Computed values

Ba<sub>3</sub>I<sub>2</sub>S<sub>4</sub> in #15 | r2SCAN+rVV10 | shear modulus 15.3 GPa | Young's modulus 40.0 GPa | Poisson ratio 0.30 | density 4.45 g/cm³ | hydrostatic bulk modulus 33.6 GPa | universal anisotropy index 0.23
Al<sub>3</sub>Au<sub>2</sub>NiZr<sub>3</sub> in #189 | r2SCAN | shear modulus 70.3 GPa | Young's modulus 182 GPa | Poisson ratio 0.29 | density 8.44 g/cm³ | hydrostatic bulk modulus 146 GPa | universal anisotropy index 0.70
CuH<sub>2</sub>O<sub>6</sub>PbS in #11 | r2SCAN+rVV10 | shear modulus 20.5 GPa | Young's modulus 54.5 GPa | Poisson ratio 0.33 | density 5.44 g/cm³ | hydrostatic bulk modulus 51.3 GPa | universal anisotropy index 1.5 [measured: density 5.35 g/cm³ (linarite, from specific gravity)]
Pd3AuO6 in Cmmm | r2SCAN | shear modulus 51.9 GPa | Young's modulus 142 GPa | Poisson ratio 0.37 | density 8.72 g/cm³ | hydrostatic bulk modulus 181 GPa | universal anisotropy index 0.86